crystal	symmetry	system	functional	remark	result
bixbyite indium sesquioxide	Ia-3, No. 206	Mo substituting for In (Mo_In), site 24d at 0.28 0 0.25	DD-RSH-CAM	further charges may be stable	zero-phonon energy for hole capture at a centre of charge +2 2.10 eV; relaxation energy E_rel (hole capture, initial charge +2) 1.00 eV; average phonon energy for hole capture in charge state +2 74 meV; Huang–Rhys factor (lower bound) for hole capture in the +2 charge state 13.5; crossing-point barrier for nonradiative multiphonon hole capture by the center in charge state +2 0.30 eV; emission maximum assuming radiative hole capture by a center of charge +2 1.09 eV
tetragonal zinc(II) bromide	I41/acd, No. 142	Nd substituting for Zn (Nd_Zn)	r2SCAN+rVV10 with HSE06 band edges	-	zero-phonon energy for hole capture at a centre of charge 0 3.52 eV; relaxation energy E_rel (hole capture, initial charge 0) 1.08 eV; average phonon energy for hole capture in charge state 0 17 meV; Huang–Rhys factor (lower bound) for hole capture in the 0 charge state 62.0; crossing-point barrier for nonradiative multiphonon hole capture by the center in charge state 0 1.38 eV; emission maximum assuming radiative hole capture by a center of charge 0 2.44 eV
monoclinic calcium pyrotantalate	C2/m, No. 12	O self-interstitial (O_i)	r2SCAN with HSE06 band edges	-	ZPL position for electron capture by a center of charge 0 3.16 eV; classical barrier for electron capture by multiphonon emission at a center of charge 0 0.00 eV
HgZnS2	P-4m2	Ni on Zn's site	r2SCAN with HSE06 band edges	further charges may be stable	ZPL position for electron capture by a center of charge +1 1.21 eV; Franck–Condon shift for electron capture at charge +1 0.55 eV; mean phonon energy ħω for electron capture at q = +1 14 meV; lower bound on the Huang–Rhys factor S for electron capture in charge state +1 38.2; classical barrier for electron capture by multiphonon emission at a center of charge +1 0.20 eV; vertical emission energy for radiative electron capture by the +1 state 0.66 eV